compound	space group	case	method	remark	result
BaPtZn3	Cmcm	-	r2SCAN meta-GGA	-	ΔE_hull 37 meV/atom; cohesive energy 2.91 eV per atom; DOS at EF 0.43 per eV per atom; unrenormalized Sommerfeld coefficient γ0 5.10 mJ/(mol K²); theoretical density 7.90 g/cm^3; energy of formation including the spin-orbit interaction -0.471 eV per atom
RuI3	R-3	-	PBEsol+DMFT	-	Sommerfeld coefficient 22.380 mJ/(mol K²)
V3Rh3Co2	Immm	at 12 GPa	PBEsol+DMFT	-	Sommerfeld coefficient 33.512 mJ/(mol K²)
LaMg2Pd	Cmcm	-	r2SCAN meta-GGA	-	mass-specific heat capacity at room temperature 0.335 kJ/(kg K); electronic specific heat Cel 1.6 J/(mol K)
Ta6VMo5	Immm	-	r2SCAN meta-GGA	-	ΔE_hull 14 meV/atom; cohesive energy 6.89 eV per atom; DOS at EF 0.63 per eV per atom; unrenormalized Sommerfeld coefficient γ0 17.6 mJ/(mol K²); theoretical density 13.49 g/cm^3; energy of formation including the spin-orbit interaction -0.183 eV per atom
Ti3Zn2In	P4/mmm	-	PBEsol+DMFT	-	Sommerfeld coefficient 21.240 mJ/(mol K²)
Ba2RhSn	R3m	-	r²SCAN+rVV10	-	ΔE_hull 111 meV/atom; cohesive energy 3.94 eV per atom; DOS at EF 0.92 per eV per atom; unrenormalized Sommerfeld coefficient γ0 8.68 mJ/(mol K²); theoretical density 5.06 g/cm^3; energy of formation including the spin-orbit interaction -0.504 eV per atom
ZrTiCo11	Imm2	-	r2SCAN meta-GGA	-	ΔE_hull 26 meV/atom; cohesive energy 4.91 eV per atom; DOS at EF 0.75 per eV per atom; unrenormalized Sommerfeld coefficient γ0 22.9 mJ/(mol K²); theoretical density 8.33 g/cm^3
AuGaHfO3	P21/c	-	PET-MAD, harmonic, on a structure that the potential relaxed and DFT didn't	-	edge ratio ν_high/ν_low of the lowest-lying vibrational band gap predicted by an ML potential (1 for a gapless spectrum) 1.02; MLIP zero-point energy E_ZPE 57.8 meV/atom; vibrational entropy at 298 K from a machine-learning potential 147.6 J/(mol K)
NbTiS2Se2	C2/m	-	PBEsol+DMFT	doubtful: differences from other cells or methods may come from unequal k-meshes, smearings or other settings	Sommerfeld coefficient 7.176 mJ/(mol K²)
NbV2Ge6	C222	-2.25% biaxial strain in the (010) plane	PBEsol+DMFT	-	Sommerfeld coefficient 17.955 mJ/(mol K²)
Sr4HgSi	P21/m	-	a learned potential, harmonic, on a structure that the potential relaxed and DFT didn't	-	edge ratio ν_high/ν_low of the lowest-lying vibrational band gap predicted by an ML potential (1 for a gapless spectrum) 1.12; MLIP zero-point energy E_ZPE 18.3 meV/atom; vibrational entropy at 298 K from a machine-learning potential 282.6 J/(mol K)